Computed values

monoclinic Ge$_4$NiPtRu$_2$ [Pm]; SOGGA11; unit cell volume (8 atoms): 123.0 Å³; volume per atom: 15.38 Å³
tetragonal CdCuO$_2$ [P4/mmm]; PET-OMat-S (machine-learned potential); unit cell volume: 47.49 Å³; number of atoms in the cell: 4; volume per atom: 11.87 Å³
hexagonal AlAuC$_2$V$_4$ [P$\bar{6}$m2]; OFR2; unit cell volume (Z = 1): 96.11 Å³; volume per atom: 12.01 Å³
tetragonal AuMg$_2$ [P4/mmm]; r²SCAN; unit cell volume: 113.2 Å³; number of formula units Z: 2
orthorhombic Au$_2$Se$_4$SnZn [Aem2]; GGA-PBEsol; unit cell volume: 820.6 Å³; number of formula units Z: 4
orthorhombic Pt$_3$Sc$_2$Zn$_3$Zr [Amm2]; HSE; unit cell volume (18 atoms): 313.4 Å³
orthorhombic In$_2$O$_5$Pb$_2$ [Ima2]; SevenNet-l3i5 (machine-learned potential); unit cell volume: 605.9 Å³; number of atoms in the cell: 36
β-carborundum; rSCAN; unit cell volume (8 atoms): 82.76 Å³
MgSiAs2 [P41212]; r²SCAN; unit cell volume (Z = 4): 389.8 Å³
triclinic Ca$_{15}$Hf$_2$O$_{48}$Tc$_2$Ti$_{13}$ [P1]; r²SCAN; unit cell volume (Z = 1): 912.0 Å³; volume per atom: 11.40 Å³
trigonal CuNiSn$_2$ [P$\bar{3}$m1]; r²SCAN; unit cell volume: 70.84 Å³; number of atoms in the cell: 4
Hf5ZrCO2 [Cm]; GGA-PBEsol; unit cell volume: 276.1 Å³; number of atoms in the cell: 18
trigonal AlB [P$\bar{3}$m1]; r²SCAN; unit cell volume (Z = 6): 126.7 Å³; volume per atom: 10.56 Å³
AlB2-type yttrium disilicide; PET-MAD-S 1.6 (machine-learned potential); unit cell volume: 57.55 Å³; number of atoms in the cell: 3
tetragonal CuLi$_2$MoNaSe$_4$ [P$\bar{4}$2m]; PET-OMat-S (machine-learned potential) (remark: not the ground state); unit cell volume (9 atoms): 225.0 Å³
ZrNF [P-421m]; HSE06+D3; unit cell volume (12 atoms): 146.2 Å³